NaBeBO3 (Cc, monoclinic) by r²SCAN+rVV10 → mean atomic volume 12.1 Å^3/atom
NaOH·H2O (Pc, monoclinic) by rev-vdW-DF2 → mean atomic volume 10.2 Å^3/atom
RbBi2IF6 (C2, monoclinic) by DD-r²SCANH with spin-orbit coupling → computed band gap E_g 3.70 eV
HfTaCN (P3m1, trigonal) by PBEsol → ρ 14.29 g/cc, avg. NN distance r_NN 2.216 Å, unit-cell parameter a 3.096 Å, c 5.395 Å, Ta-site bond length averaged over the 6 nearest neighbours 2.213 Å